Computed values

Calculations on Sr2Ca2Mg2AsP3 (No. 8) with hybrid DFT (HSE06) yield a cell volume V of 505.2 Å³ and a number of atoms in the cell of 20. Calculations on EuGe2-type BaSi2 with PET-MAD-S 1.6 (machine-learned potential) yield a unit cell volume (Z = 1) of 76.05 Å³. Calculations on KMnBr4 (No. 2) with DFT (r2SCAN) yield a volume of the conventional unit cell (18 atoms) of 564.5 Å³. Calculations on chalcopyrite CdSiAs2 (I-42d) with SevenNet-0 (machine-learned potential) yield a cell volume V (Z = 4) of 400.4 Å³ and a volume per atom of 25.03 Å³. With DFT (r2SCAN), we obtain for Sc4CON2 (No. 166) a unit cell volume (hexagonal axes) of 283.0 Å³ and a number of formula units Z of 3. Calculations on cubic K2MnF6 with DFT-PBE yield a unit cell volume of 588.2 Å³ and a number of atoms in the cell of 36. With PBE+U, we obtain for Rb4MnGe2O7 (No. 2) a volume of the unit cell (Z = 1) of 295.3 Å³. With HSEsol, we obtain for rocksalt ZrC a unit cell volume of 101.6 Å³ and a number of formula units Z of 4. With DFT (r2SCAN), we obtain for CsRbGeBr2Cl2 (No. 107) a unit-cell volume (14 atoms) of 506.9 Å³. Calculations on LaOs2 (No. 194) with DFT-PBEsol yield a cell volume of 224.2 Å³ and a number of atoms in the cell of 12. Calculations on K2TlCl3 (No. 71) with DFT-PBEsol yield a unit-cell volume of 370.5 Å³ and a number of atoms in the cell of 12. With MACE-MPA-0 (machine-learned potential), we obtain for CaTiRhP2 (No. 119) a unit cell volume of 168.2 Å³ and a number of formula units Z of 2. Calculations on Ta3Sn (Pm-3n) with MACE-MPA-0 (machine-learned potential) yield a cell volume V of 148.7 Å³ and a number of atoms in the cell of 8. Calculations on Tb2Ir3In (R-3m) with DFT (r2SCAN) yield a unit cell volume (hexagonal axes) of 343.8 Å³ and a number of atoms in the cell of 18. With optPBE-vdW, we obtain for rocksaline MgMoN2 a cell volume V (Z = 2) of 78.87 Å³ and a volume per atom of 9.859 Å³. Calculations on LuNiGa (No. 62) with r2SCAN+rVV10 yield a volume of the conventional unit cell (12 atoms) of 198.8 Å³. Calculations on Lu6AlGaO12 (No. 148) with DFT (LDA) yield a unit cell volume (hexagonal axes) of 731.2 Å³ and a number of formula units Z of 3. Calculations on D022 TiAl3 (I4/mmm) with DFT-PBEsol yield a unit cell volume of 124.6 Å³ and a number of atoms in the cell of 8. With r2SCANh, we obtain for wolframite-type InVO4 (P2/c) a unit cell volume of 130.3 Å³ and a number of atoms in the cell of 12. With DFT-PBEsol, we obtain for TaCo2Ga (No. 225) a conventional cell volume (16 atoms) of 202.9 Å³ and a volume per atom of 12.68 Å³. With AM05, we obtain for Heusler TiCu2Al a cell volume of 210.1 Å³ and a number of atoms in the cell of 16. Calculations on LiNbO3 (No. 161) with vdW-DF-cx yield a cell volume (hexagonal axes) of 320.9 Å³, a number of formula units Z of 6 and a volume per atom of 10.70 Å³. With B1WC, we obtain for Cs2MgSnSe4 (No. 121) a unit cell volume (Z = 2) of 508.5 Å³ and a volume per atom of 31.78 Å³. Calculations on Ba2SrSn3O9 (P4/mmm) with DFT (r2SCAN) yield a unit cell volume (15 atoms) of 207.9 Å³.